crystal  space group  case  theory  remark  result  lab value
Ra₂HgO₂I₂  C2/m, #12  -  r2SCAN+rVV10  -  formation energy relative to the convex hull 0.0 meV/atom; cohesive energy of the solid 3.79 eV atom⁻¹; volumetric mass density 7.29 g/cm³; DFT+SOC formation energy -1.975 eV atom⁻¹  -
Au₄Al₃  I4/mmm, #139  -  DFT (r2SCAN)  -  lowest optical phonon frequency at Γ (imaginary shown as negative) 38.47 cm^-1  -
La3Ni2Zn2Si4  Immm  -  DFT (r2SCAN)  -  interband part of Im ε(ω) at a photon energy of 3 eV 11; interband part of Im ε(ω) at a photon energy of 5 eV 8.4  -
Hg₄CdSe₂Te₃  Imm2, #44  -  SOGGA  -  lowest optical phonon frequency at Γ (imaginary shown as negative) 15.90 cm^-1  -
Na₄PaNp₃N₈  R3̄m, #166  -  DFT (r2SCAN)  -  5f orbital population per Np atom (occupied states) 3.7; mean energy of the filled neptunium 5f states measured from the Fermi level -1.75 eV; 2p orbital population per N atom (occupied states) 3.8; mean energy of the filled nitrogen 2p states measured from the Fermi level -3.10 eV  -
C₃H₉Cl₄SSb  C2/c, #15  -  r2SCAN+rVV10  -  formation energy relative to the convex hull 0.0 meV/atom; cohesive energy of the solid 3.54 eV atom⁻¹; volumetric mass density 2.21 g/cm³; DFT+SOC formation energy -0.469 eV atom⁻¹  -
ScSb₃Se₆  R3m, #160  -  rVV10  -  volume per atom 27 A^3/atom  -
NaF (110) (rock salt type) with an Al₃Sc (111) overlayer  -  -  r2SCAN+rVV10  this method failed a lab check: a work of adhesion's change between two substrates  work of interfacial separation per unit area 0.66 J m⁻²; W_adh (upper limit 2 × metal surface energy) 0.66 J m⁻²; equilibrium wetting angle θeq 124 degrees  -
Bi(0001) on GaN(10−10) (wurtzite structure)  -  -  r2SCAN+rVV10 with HSE06 band edges  -  electron injection barrier 1.38 eV  -
RbHI₂  I4/mcm, #140  -  DFT (r2SCAN)  -  G 5 GPa; E-modulus 14 GPa  -
TaS₂ (0001)/SrS (100) stack  -  -  r2SCAN+rVV10  this method failed a lab check: work of separation  interface separation energy 0.456 J m⁻²  -
YPt₄  Imma, #74  -  DFT (r2SCAN)  -  unscreened Drude plasma frequency ħω_p 4.30 eV; lowest principal unscreened plasma frequency 2.82 eV; position of the lowest plasmon resonance 12.10 eV; localized surface plasmon resonance quality factor −ε1/ε2 at 633 nm 0.22; solar absorptance at zero transmittance 37 %; VLT (10 nm film) 19 %  -
AgAu₂Sn₆  C2/m, #12  -  DFT (r2SCAN)  -  real part ε1 of the complex permittivity for 633 nm light -18; imaginary permittivity ε″ at 633 nm 36  -
La₂PdAu₄Ga₃  P4̄m2, #115  -  DFT (r2SCAN)  -  interband part of Im ε(ω) at a photon energy of 0.5 eV 87; interband part of Im ε(ω) at a photon energy of 0.75 eV 45; interband part of Im ε(ω) at a photon energy of 1 eV 34; interband part of Im ε(ω) at a photon energy of 1.25 eV 26; interband part of Im ε(ω) at a photon energy of 1.5 eV 21; interband part of Im ε(ω) at a photon energy of 2 eV 13  -
nickel nitride (Ni₃N)  P6₃22, #182  (101̄0) in-plane biaxial strain of +2.4%, no out-of-plane cell relaxation  PET-OMAD-S (machine-learned potential)  -  lowest optical phonon frequency at Γ (imaginary shown as negative) 139.8 cm^-1  -
C₂₈H₁₆Cu₂FeN₁₂  P1̄, #2  N-site Si, 2i site at (0.12, 0.09, 0.86)  hybrid DFT (HSE06)  -  acceptor ionization energy (−/0) 1.71 eV; charge-state transition level (−/0) under the CBM 1.01 eV  -
calcium metatantalate (CaTa₂O₆)  Pnma, #62  -  HSEsol  -  theoretical band gap 5.1 eV  CaTa2O6 (phase not stated): band gap 4.0 eV
HgBeTe2  Pna21  -  r2SCAN+rVV10  -  nearest-neighbour Be–Te distance 2.43 Å; nearest-neighbour Hg–Te distance 2.81 Å  -
ScPt2Ge  P63/mmc  -  DFT (r2SCAN)  -  main component Vzz of the EFG tensor at Sc -1.54 ×10²¹ V/m²; ηQ(Sc) 0.00; magnitude of CQ(Sc) 8.20 MHz; highest ν_NQR(Sc) 1.76 MHz; main component Vzz of the EFG tensor at Ge 11.3 ×10²¹ V/m²; ηQ(Ge) 0.00  -
FeCu₂Al₄  R3̄m, #166  -  SevenNet-0 (machine-learned potential)  without LO-TO splitting  highest-frequency Γ mode without LO–TO splitting 309 cm^-1  -
ZnGeP₂ (110) on top of Ga₂AsP (100) [zincblende (110)]  -  -  r2SCAN+rVV10 with dielectric-dependent hybrid r2SCAN band edges  not checked against measurements  barrier height for holes going from ZnGeP₂ to Ga₂AsP -0.15 eV; barrier height for electrons going from Ga₂AsP to ZnGeP₂ -0.12 eV  -
C2H8Br3CuNO  P-1  -  hybrid DFT (HSE06)  -  theoretical band gap 2.2 eV  -
AlSb₀.₃₁₂₅P₀.₆₈₇₅/AlSb₀.₅₆₂₅P₀.₄₃₇₅ interface, (001) orientation, at the in-plane lattice constant of InP  -  -  HSE06+SOC  -  barrier height for holes going from AlSb0.3125P0.6875 to AlSb0.5625P0.4375 -0.083 eV; theoretical bandgap of AlSb0.3125P0.6875 1.234 eV; theoretical bandgap of AlSb0.5625P0.4375 1.367 eV  -
BFN (Ba₂FeNbO₆)  Fm3̄m, #225  -  DFT (LDA)  not the ground state  largest atomic spin magnetic moment 3.731 μB  -